Calculated properties

crystal & symmetry & case & observed & theory & result \\
\hline
Nb3VTe8 & P-6m2 & - & - & PBEsol+DMFT & γ 50.58 mJ/(mol K²) \\
orthorhombic VCoNi & Cmcm, #63 & - & - & r²SCAN & E_hull 42 meV atom⁻¹; cohesive energy Ec 4.81 eV per atom; Fermi-level density of states 0.45 per eV per atom; bare linear specific-heat coefficient γb 3.21 mJ/(mol K²); density 8.24 g/cm3 \\
tetragonal Ni2Cu7Zn3 & I4/mmm, #139 & - & - & r²SCAN & E_hull 33 meV atom⁻¹; cohesive energy Ec 3.49 eV per atom; Fermi-level density of states 0.35 per eV per atom; bare linear specific-heat coefficient γb 10.0 mJ/(mol K²); density 9.00 g/cm3 \\
FeSb2 & Pnnm & - & density 8.154 g/cm³ (loellingite, 298 K), formation enthalpy -15.1 kJ/mol (298 K) & r²SCAN & E_hull 74 meV atom⁻¹; cohesive energy Ec 3.18 eV per atom; Fermi-level density of states 0.17 per eV per atom; bare linear specific-heat coefficient γb 1.23 mJ/(mol K²); density 7.87 g/cm3; ΔEf with SOC 0.076 eV per atom \\
orthorhombic MgZn2O3 & Imm2, #44 & - & - & r²SCAN & vibrational contribution to the entropy at 50 K 7.2 J/(mol K); vibrational contribution to the entropy at 100 K 28.8 J/(mol K); vibrational contribution to the entropy at 200 K 75.6 J/(mol K); vibrational contribution to the entropy at 298 K 117.0 J/(mol K); vibrational contribution to the entropy at 600 K 207.6 J/(mol K); vibrational contribution to the entropy at 1000 K 280.8 J/(mol K) \\
hexagonal ZrFeSb (11-20) surface & P63mc, #186 & 4.3 Å slab & - & PBEsol+DMFT & γ 34.41 mJ/(mol K²) \\
AuAl2 with zinc occupying 3 out of 7 gold sites & - & - & - & r²SCAN & relative volume of formation 10.3 %; formation enthalpy ΔHf -0.276 eV/atom; energy above the convex hull of competing phases 0.00027 eV/atom \\
hexagonal Y4AlN3 & P63/mmc, #194 & - & - & r²SCAN & E_hull 86 meV atom⁻¹; cohesive energy Ec 5.82 eV per atom; Fermi-level density of states 0.25 per eV per atom; bare linear specific-heat coefficient γb 4.64 mJ/(mol K²); density 5.05 g/cm3 \\
MoAu2 & Cmcm & - & - & PBEsol+DMFT & γ 7.692 mJ/(mol K²) \\
tetragonal CaGa2Bi & P4/mmm, #123 & - & - & r²SCAN & E_hull 187 meV atom⁻¹; cohesive energy Ec 2.83 eV per atom; Fermi-level density of states 0.42 per eV per atom; bare linear specific-heat coefficient γb 4.00 mJ/(mol K²); density 6.67 g/cm3; ΔEf with SOC -0.306 eV per atom \\
cubic Ba4Bi3FeO12 & Im-3m, #229 & - & - & r2SCAN+U & E_hull 31 meV atom⁻¹; Fermi-level density of states 0.11 per eV per atom; bare linear specific-heat coefficient γb 5.2 mJ/(mol K²); density 7.67 g/cm3; ΔEf with SOC -2.027 eV per atom \\
MgVGe & P4/nmm & at 4 GPa & - & PBEsol+DMFT & γ 4.257 mJ/(mol K²) \\